DFT results

compound; space group; theory; result
SnPbGe2; R3m; RPBE; unit cell volume (hexagonal axes, Z = 3) 395.8 Å³
Cs4LiInSn3; Cc; r²SCAN; "unit cell volume 1602 Å³; number of atoms in the cell 36"
In2AlAs3; P3m1; PBE+D3(BJ); "unit cell volume 160.1 Å³; number of atoms in the cell 6; volume per atom 26.69 Å³"
In2BiSb; P-4m2; SCAN+rVV10; unit cell volume (Z = 1) 144.1 Å³
Sc5Ag4Si; P4/mmm; r²SCAN; "unit cell volume (10 atoms) 195.3 Å³; volume per atom 19.53 Å³"
MnIn15Se16S8; P1; r²SCAN+rVV10; "unit cell volume 1295 Å³; number of formula units Z 1"
MnIn; P6/mmm; AM05; "unit cell volume (Z = 3) 113.3 Å³; volume per atom 18.89 Å³"
Ge2SeTe; Cm; rev-vdW-DF2; "unit cell volume 859.6 Å³; number of formula units Z 8"
ZrC2; P6/mmm; r²SCAN; "unit cell volume 29.48 Å³; number of atoms in the cell 3; volume per atom 9.828 Å³"
SiGe; Iba2; GGA-PBEsol; "unit cell volume 310.3 Å³; number of formula units Z 8; volume per atom 19.39 Å³"
diamond-cubic Ge; Fd-3m; GGA-PBE; "unit cell volume 191.7 Å³; number of atoms in the cell 8"
Mg3Sn2ZnO6; Pm; rVV10; "unit cell volume 159.8 Å³; number of formula units Z 1; volume per atom 13.32 Å³"